Crystal; Symmetry; Method; Remark; Result
MnZrSrBaO6; F-43m; DFT (PBEsol); not the ground state; magnetic moment per formula unit 3.0 μB
La2O2Se; P-3m1; r²SCAN+rVV10; -; net magnetic moment 0.00 μB per formula unit
TaPrO4; P2/c; DFT (r2SCAN); 4f moments left out; total magnetic moment 0.00 μB/formula unit
Co4La7C9; C2/m; DFT (PBE); -; total spin moment per formula unit 0.00 μB
BiS2; C2/m; r²SCAN+D4; -; total spin moment per formula unit 0.00 μB
PtK2Br6; R-3; r²SCAN+rVV10; -; magnetic moment per formula unit 0.00 μB
MgFe2Pd9; P4/mmm; DFT (PBEsol); -; total spin moment 8.25 μB/formula unit
Zr2Li3KBr12; C2; DFT (r2SCAN); -; net magnetic moment 0.00 μB per formula unit
PaCoBaO5; C2/c; r²SCAN+U; -; total spin moment 0.00 μB/formula unit
BiRuCa2O6; Fm-3m; DFT (PBEsol); another spin order may be lower; magnetic moment 2.96 μB per formula unit
zinc-blende AlAs; F-43m; DFT (PBE); -; total magnetic moment per formula unit 0.00 μB
Na2SiO3; Cmc21; PBE0; -; total spin moment 0.00 μB per formula unit
MoTe3S8; R-3m; rev-vdW-DF2; -; magnetic moment 0.37 μB per formula unit
L12 Pt3Fe; -; hybrid DFT (HSE06); not the ground state; net moment 5.33 μB/formula unit
PdFe5Mn2; P4mm; DFT (PBEsol); another spin order may be lower; net magnetic moment per f.u. 14.76 μB
GdBN2; R-3c; DFT (r2SCAN); the magnetic order is undecided; total spin moment 0.00 μB/formula unit
AlNi6W; P4/mmm; DFT (r2SCAN); -; magnetic moment per formula unit 0.00 μB
SnPd2Mg; I4/mmm; DFT (r2SCAN); -; net moment per formula unit 0.00 μB
cubic FeLaO3; Pm-3m; LAK; another spin order may be lower; total magnetic moment per formula unit 4.85 μB
MoOF3; P2_1/c; HSEsol; the magnetic order is undecided; total magnetic moment per formula unit 1.0 μB
CoFe3Si2; P-3m1; DFT (r2SCAN); -; magnetic moment 5.08 μB per formula unit
V2NaO4; C2/c; revPBE+D3; in its own antiferromagnetic order; magnetic moment 0.00 μB per formula unit
strontium-intercalated graphite (SrC6); -; DFT (r2SCAN); -; net moment per formula unit 0.00 μB
Pd5Gd3; Cmcm; DFT (PBEsol); the magnetic order is undecided; magnetic moment per formula unit 7.08 μB
Sc24PdTe11S24; Pmmm; HSEsol; -; total magnetic moment 0.00 μB per formula unit
L21 SnTiFe2; -; DFT (r2SCAN); -; net magnetic moment 0.00 μB/formula unit
Cd2Mg2Ba4SbAs3F4; Cmm2; DFT (r2SCAN); -; net magnetic moment 0.00 μB per formula unit
RbAg3Au2; Cmcm; DFT (r2SCAN); -; total magnetic moment 0.00 μB/formula unit
Mg3Si4O12; P-1; r²SCAN+rVV10; -; net magnetic moment per f.u. 0.00 μB
Th5Si3; P6_3/mcm; DFT (r2SCAN); -; magnetic moment per formula unit 0.00 μB
Ga2CrSb2; Ibam; TASK; other calculations of this phase find no net moment; net magnetic moment per f.u. 2.96 μB
Mn2YB6; Immm; TM; other calculations of this phase find no net moment; net magnetic moment per f.u. 2.24 μB